HfTaCAs [P-6m2]
functional: PBEsol
cell volume V (Z = 2): 116.5 Å³

monoclinic Al2Se2IBr [Cm]
functional: r2SCAN+rVV10
volume of the conventional unit cell: 363.7 Å³
number of formula units Z: 2

LuBO3 [Cmcm]
functional: PBE0
volume of the unit cell (20 atoms): 266.0 Å³

YGaAl2N4 [P3m1]
functional: PET-OMat-S (machine-learned potential)
unit-cell volume: 101.6 Å³
number of atoms in the cell: 8

rock-salt SnS [Fm-3m]
functional: HSE06
unit cell volume: 196.3 Å³
number of formula units Z: 4

trigonal Sc2WRu3 [P-3m1]
functional: r2SCAN
unit-cell volume (Z = 1): 93.78 Å³
volume per atom: 15.63 Å³

monoclinic ordered PbGe1.5Si1.5 [Pm]
functional: HSE12s+SOC
unit cell volume (8 atoms): 201.8 Å³
volume per atom: 25.22 Å³

pyrochlore Bi2Pt2O7
functional: r2SCAN
cell volume V: 1133 Å³
number of formula units Z: 8

monoclinic ZnFe2Se4 [C2/m]
functional: LDA
unit-cell volume: 235.6 Å³
number of formula units Z: 2

trigonal HfTaNbC3 [P-3m1]
functional: BLYP
unit cell volume (12 atoms): 144.8 Å³
volume per atom: 12.07 Å³

monoclinic Na2SnZrTe4 [P2/m]
functional: OFR2
cell volume V (8 atoms): 236.4 Å³
volume per atom: 29.55 Å³

orthorhombic Ti3InN [Cmmm]
functional: PBEsol
volume of the conventional unit cell: 298.3 Å³
number of formula units Z: 4

B2 YIr
functional: PBEsol
volume of the unit cell: 38.74 Å³
number of atoms in the cell: 2
volume per atom: 19.37 Å³

hexagonal Mg2Fe3Ge [P63/mmc]
functional: r2SCAN
unit cell volume (Z = 2): 180.1 Å³

rhombohedral CaLa2ZrO6 [R-3]
functional: PBEsol
conventional cell volume (hexagonal axes, Z = 3): 439.4 Å³

tetragonal RbLiO [P4/nmm]
functional: optB86b-vdW
unit cell volume (Z = 2): 91.74 Å³

cubic Ra7Ti8O24 [Pm-3m]
functional: r2SCAN+rVV10
cell volume V (Z = 1): 519.9 Å³

monoclinic Ag3In2GaTe6 [C2]
functional: r2SCAN-L
unit cell volume (24 atoms): 798.3 Å³

monoclinic Ag4In2SbAsSe8 [Cm]
functional: PBEsol
unit cell volume: 863.5 Å³
number of atoms in the cell: 32

wurtzite SiGe [P63mc]
functional: r2SCAN+SOC
volume of the unit cell: 85.57 Å³
number of formula units Z: 2

orthorhombic ordered Mg0.75Zn0.25F2 [Immm]
functional: PBEsol
volume of the conventional unit cell: 266.2 Å³
number of atoms in the cell: 24

monoclinic Cs4V2S5 [Cm]
functional: PET-OMat-S (machine-learned potential)
volume of the unit cell: 959.8 Å³
number of atoms in the cell: 22

YCl [R-3m]
functional: LDA
volume of the conventional unit cell (hexagonal axes): 305.5 Å³
number of atoms in the cell: 12
volume per atom: 25.46 Å³

cubic LiZrCoSi [F-43m]
functional: HSEsol
cell volume: 202.2 Å³
number of atoms in the cell: 16
volume per atom: 12.64 Å³

A15 Zr3Au
functional: PET-OMat-S (machine-learned potential)
unit cell volume: 169.3 Å³
number of formula units Z: 2
volume per atom: 21.16 Å³

tetragonal BaTa2Nb5O9 [P4/mmm]
functional: PBEsol
volume of the unit cell: 214.5 Å³
number of atoms in the cell: 17
volume per atom: 12.62 Å³

tetragonal TaTiNbMo5 [I4mm]
functional: HSE06
volume of the unit cell (16 atoms): 254.9 Å³

MgNiTa4O12 [Cmmm]
functional: PBE0
conventional cell volume (36 atoms): 408.2 Å³
volume per atom: 11.34 Å³

tetragonal SrMoO4 [I41/amd]
functional: PET-MAD-S 1.6 (machine-learned potential)
cell volume V (24 atoms): 402.4 Å³

LuZr3 [P-6m2]
functional: LDA
unit-cell volume (4 atoms): 90.06 Å³
volume per atom: 22.52 Å³

monoclinic AlB5N6 [Pm]
functional: rev-vdW-DF2
cell volume: 110.6 Å³
number of formula units Z: 1
volume per atom: 9.214 Å³

MgCdZn2O4 [Pmm2]
functional: vdW-DF2
cell volume V: 111.6 Å³
number of formula units Z: 1